First-principles data

Formula; Space group; Case; measured; Theory; Result
Ho₃MgC; Pm-3m; at: R; -; PBEsol, harmonic; "ratio of upper to lower edge frequency of the lowest phonon band gap (PBEsol, 1 if no gap) 1.25; E_ZPE from PBEsol phonons 30.0 meV atom⁻¹; vibrational entropy at 298 K (PBEsol) 188.0 J/(mol K); harmonic C_v(298 K) from PBEsol 116.5 J/(mol K); PBEsol ω_min(R) (negative if imaginary) 25 cm⁻¹"
V₂Be₃Si; Cmcm; -; -; PBEsol, harmonic; "ratio of upper to lower edge frequency of the lowest phonon band gap (PBEsol, 1 if no gap) 1.12; E_ZPE from PBEsol phonons 77.0 meV atom⁻¹; vibrational entropy at 298 K (PBEsol) 82.2 J/(mol K); harmonic C_v(298 K) from PBEsol 107.4 J/(mol K)"
CaNiSi₃; I4mm; -; -; PBEsol, harmonic; "ratio of upper to lower edge frequency of the lowest phonon band gap (PBEsol, 1 if no gap) 1; E_ZPE from PBEsol phonons 44.9 meV atom⁻¹; vibrational entropy at 298 K (PBEsol) 123.0 J/(mol K)"
SnRuSe; Pmn2₁; element: Sn; -; PBEsol, harmonic; "ratio of upper to lower edge frequency of the lowest phonon band gap (PBEsol, 1 if no gap) 1; E_ZPE from PBEsol phonons 32.9 meV atom⁻¹; vibrational entropy at 298 K (PBEsol) 95.1 J/(mol K); normalized first moment of the Sn partial phonon DOS (PBEsol) 140 cm⁻¹; PBEsol average force constant of tin 156 N/m; DFT-PBEsol per-axis ⟨u²⟩^(1/2) of Sn at T = 0 K 0.0344 Å"
ErMgF₅; Immm; -; -; PBEsol, harmonic; "ratio of upper to lower edge frequency of the lowest phonon band gap (PBEsol, 1 if no gap) 1; E_ZPE from PBEsol phonons 52.4 meV atom⁻¹; vibrational entropy at 298 K (PBEsol) 152.6 J/(mol K)"
RaSn₂P₂; P4₂mc; element: Ra; -; PBEsol, harmonic; "ratio of upper to lower edge frequency of the lowest phonon band gap (PBEsol, 1 if no gap) 1.11; E_ZPE from PBEsol phonons 27.2 meV atom⁻¹; vibrational entropy at 298 K (PBEsol) 207.0 J/(mol K); normalized first moment of the Ra partial phonon DOS (PBEsol) 46 cm⁻¹; PBEsol average force constant of radium 34 N/m; DFT-PBEsol per-axis ⟨u²⟩^(1/2) of Ra at T = 0 K 0.0434 Å"
Hg₃Te₂Br₂; I2₁3; -; -; PBEsol, harmonic; "ratio of upper to lower edge frequency of the lowest phonon band gap (PBEsol, 1 if no gap) 1.23; E_ZPE from PBEsol phonons 14.4 meV atom⁻¹; vibrational entropy at 298 K (PBEsol) 397.6 J/(mol K); harmonic C_v(298 K) from PBEsol 171.5 J/(mol K)"
MgPd₂Sn; Fm-3m; -; -; PBEsol, harmonic; "ratio of upper to lower edge frequency of the lowest phonon band gap (PBEsol, 1 if no gap) 1.09; E_ZPE from PBEsol phonons 25.7 meV atom⁻¹; vibrational entropy at 298 K (PBEsol) 156.8 J/(mol K); harmonic C_v(298 K) from PBEsol 95.2 J/(mol K)"
TmCuO₃; R3c; -; -; PBEsol, harmonic; "ratio of upper to lower edge frequency of the lowest phonon band gap (PBEsol, 1 if no gap) 1.14; E_ZPE from PBEsol phonons 58.2 meV atom⁻¹; vibrational entropy at 298 K (PBEsol) 110.5 J/(mol K)"
SrAgP; P6₃/mmc; element: Sr; -; PBEsol, harmonic; "ratio of upper to lower edge frequency of the lowest phonon band gap (PBEsol, 1 if no gap) 1.21; E_ZPE from PBEsol phonons 27.0 meV atom⁻¹; vibrational entropy at 298 K (PBEsol) 113.4 J/(mol K); normalized first moment of the Sr partial phonon DOS (PBEsol) 110 cm⁻¹; PBEsol average force constant of strontium 67 N/m; DFT-PBEsol per-axis ⟨u²⟩^(1/2) of Sr at T = 0 K 0.0438 Å"
LuIr2BeSi; I4mm; element: Ir; -; PBEsol, harmonic; "ratio of upper to lower edge frequency of the lowest phonon band gap (PBEsol, 1 if no gap) 2.04; E_ZPE from PBEsol phonons 46.3 meV atom⁻¹; vibrational entropy at 298 K (PBEsol) 145.0 J/(mol K); normalized first moment of the Ir partial phonon DOS (PBEsol) 138 cm⁻¹; PBEsol average force constant of iridium 270 N/m; DFT-PBEsol per-axis ⟨u²⟩^(1/2) of Ir at T = 0 K 0.0276 Å"
rhombohedral BaTiO₃; -; -; BaTiO3 (P4mm): standard entropy = 107.9 J/(mol K) (298 K); PBEsol, harmonic; "ratio of upper to lower edge frequency of the lowest phonon band gap (PBEsol, 1 if no gap) 1.11; E_ZPE from PBEsol phonons 58.1 meV atom⁻¹; vibrational entropy at 298 K (PBEsol) 108.0 J/(mol K)"
TlScSe2; R-3m; element: Tl; -; PBEsol, harmonic; "ratio of upper to lower edge frequency of the lowest phonon band gap (PBEsol, 1 if no gap) 1.07; E_ZPE from PBEsol phonons 22.5 meV atom⁻¹; vibrational entropy at 298 K (PBEsol) 172.8 J/(mol K); normalized first moment of the Tl partial phonon DOS (PBEsol) 44 cm⁻¹; PBEsol average force constant of thallium 27 N/m; DFT-PBEsol per-axis ⟨u²⟩^(1/2) of Tl at T = 0 K 0.0449 Å"
TiNb₂Ge₂; P4/mbm; element: Ge; -; PBEsol, harmonic; "ratio of upper to lower edge frequency of the lowest phonon band gap (PBEsol, 1 if no gap) 1; E_ZPE from PBEsol phonons 38.8 meV atom⁻¹; vibrational entropy at 298 K (PBEsol) 137.0 J/(mol K); normalized first moment of the Ge partial phonon DOS (PBEsol) 215 cm⁻¹; PBEsol average force constant of germanium 218 N/m; DFT-PBEsol per-axis ⟨u²⟩^(1/2) of Ge at T = 0 K 0.035 Å"
KBBF (KBe₂(BO₃)F₂); -; -; -; PBEsol, harmonic; "ratio of upper to lower edge frequency of the lowest phonon band gap (PBEsol, 1 if no gap) 1.04; E_ZPE from PBEsol phonons 95.6 meV atom⁻¹; vibrational entropy at 298 K (PBEsol) 158.4 J/(mol K)"
Li2Ni2CoO5; C2/m; -; -; PBEsol, harmonic; "ratio of upper to lower edge frequency of the lowest phonon band gap (PBEsol, 1 if no gap) 1; E_ZPE from PBEsol phonons 64.4 meV atom⁻¹; vibrational entropy at 298 K (PBEsol) 171 J/(mol K)"
KSbO3; R-3; -; -; PBEsol, harmonic; "ratio of upper to lower edge frequency of the lowest phonon band gap (PBEsol, 1 if no gap) 1.25; E_ZPE from PBEsol phonons 61.9 meV atom⁻¹; vibrational entropy at 298 K (PBEsol) 109.0 J/(mol K)"
Sc₂PbTe; P-6m2; -; -; PBEsol, harmonic; "ratio of upper to lower edge frequency of the lowest phonon band gap (PBEsol, 1 if no gap) 1.3; E_ZPE from PBEsol phonons 25.2 meV atom⁻¹; vibrational entropy at 298 K (PBEsol) 156.8 J/(mol K)"
La₂Rh₃Zn; R-3m; -; -; PBEsol, harmonic; "ratio of upper to lower edge frequency of the lowest phonon band gap (PBEsol, 1 if no gap) 1.1; E_ZPE from PBEsol phonons 22.9 meV atom⁻¹; vibrational entropy at 298 K (PBEsol) 245.4 J/(mol K)"
CsAc2CuS4; Cmcm; element: Cu; -; PBEsol, harmonic; "ratio of upper to lower edge frequency of the lowest phonon band gap (PBEsol, 1 if no gap) 1.12; E_ZPE from PBEsol phonons 27.0 meV atom⁻¹; vibrational entropy at 298 K (PBEsol) 312.0 J/(mol K); normalized first moment of the Cu partial phonon DOS (PBEsol) 99 cm⁻¹; PBEsol average force constant of copper 45 N/m; DFT-PBEsol per-axis ⟨u²⟩^(1/2) of Cu at T = 0 K 0.0563 Å"
V₃MoP₄; P-6m2; -; -; PBEsol, harmonic; "ratio of upper to lower edge frequency of the lowest phonon band gap (PBEsol, 1 if no gap) 1; E_ZPE from PBEsol phonons 57.2 meV atom⁻¹; vibrational entropy at 298 K (PBEsol) 151.2 J/(mol K)"
PbGeTeO6; P312; -; -; PBEsol, harmonic; "ratio of upper to lower edge frequency of the lowest phonon band gap (PBEsol, 1 if no gap) 1.03; E_ZPE from PBEsol phonons 67.4 meV atom⁻¹; vibrational entropy at 298 K (PBEsol) 188.1 J/(mol K)"
ZrTiTe₂; P-6m2; element: Te; -; PBEsol, harmonic; "ratio of upper to lower edge frequency of the lowest phonon band gap (PBEsol, 1 if no gap) 1.09; E_ZPE from PBEsol phonons 31.5 meV atom⁻¹; vibrational entropy at 298 K (PBEsol) 130.4 J/(mol K); normalized first moment of the Te partial phonon DOS (PBEsol) 140 cm⁻¹; PBEsol average force constant of tellurium 166 N/m; DFT-PBEsol per-axis ⟨u²⟩^(1/2) of Te at T = 0 K 0.0329 Å"
LiRhSe2; P-3m1; -; -; PBEsol, harmonic; "ratio of upper to lower edge frequency of the lowest phonon band gap (PBEsol, 1 if no gap) 1.13; E_ZPE from PBEsol phonons 35.9 meV atom⁻¹; vibrational entropy at 298 K (PBEsol) 118.4 J/(mol K)"